DFT results

ordered BaS0.2Se0.8 (No. 71) was studied in DFT (r2SCAN), where its lowest optical phonon frequency at Γ (imaginary shown as negative) equals 51.44 1/cm, its average ε∞ equals 4.682 and its direction-averaged n(0) equals 2.164.
Within hybrid DFT (HSE06), the vanadium oxide V3O7 (No. 59) is found to have a largest unsigned sphere-projected magnetic moment among vanadium sites of 0.69 μ_B and a largest unsigned sphere-projected magnetic moment among oxygen sites of 0.11 μ_B.
Within DFT (r2SCAN), Ga2SeS2 (No. 44) is found to have a B/G of 1.53, a vl of 4.06 km s⁻¹, a S-wave velocity VS of 2.40 km s⁻¹, an average sound velocity of 2.66 km s⁻¹, a θD of 279 K and a κL,min of 0.61 W m⁻¹ K⁻¹.
Within DFT (r2SCAN), the manganese nickel rhodium germanide MnNiRhGe (No. 119) is found to have an imaginary dielectric function ε2 (interband only) at 0.5 eV of 33, an imaginary dielectric function ε2 (interband only) at 0.75 eV of 20, an imaginary dielectric function ε2 (interband only) at 1 eV of 15, an imaginary dielectric function ε2 (interband only) at 1.25 eV of 18, an imaginary dielectric function ε2 (interband only) at 1.5 eV of 19 and an imaginary dielectric function ε2 (interband only) at 2 eV of 17.